compound & symmetry & system & method & remark & result \\
\hline
monoclinic lead indium neptunium chloride Pb2InNpCl8 & P2/m & - & r2SCAN+rVV10 & - & energy above hull 101 meV/atom; cohesive energy 3.67 eV/atom; density 4.59 g/cm³; formation energy with spin-orbit coupling -1.575 eV/atom \\
rhombohedral magnesium zirconium nitride MgZrN2 & R-3m & nickel incorporated on the zirconium sublattice & r2SCAN with HSE06 band edges & further charges may be stable & zero phonon line (electron capture at charge -1) 1.09 eV; relaxation energy (electron capture at charge -1) 0.66 eV; mean phonon energy (electron capture at charge -1) 58 meV; lower bound on the Huang Rhys factor (electron capture at charge -1) 11.4; classical barrier to nonradiative capture (electron capture at charge -1) 0.07 eV \\
orthorhombic Sc-Fe-Ir compound ScFeIr & Imma & - & r2SCAN meta-GGA & - & bulk modulus 171 GPa \\
monoclinic lithium barium gallium oxide LiBa2GaO4 & P2_1/m & - & r2SCAN meta-GGA & - & distance to the next valence band 0.01 eV \\
Cs2AuI & R-3m & - & DFT (PBEsol) & - & energy of formation -0.90 eV per atom \\
rhombohedral SbAsN6 & R3 & under uniaxial strain of +1% in the [11-20] direction & DFT (PBEsol) & doubtful & static permittivity 15.9 \\
cubic Rb4H3Cl & Pm-3m & - & DFT (PBEsol) & - & volume 29.9 Å³ per atom \\
monoclinic nickel metaborate & C2/c & - & r2SCAN+U & - & Neel temperature 17 K; mean field temperature 26 K; Curie Weiss temperature -26 K; magnon bandwidth 8.6 meV; fastest magnon speed 4.8 km/s; slowest magnon speed 0.95 km/s \\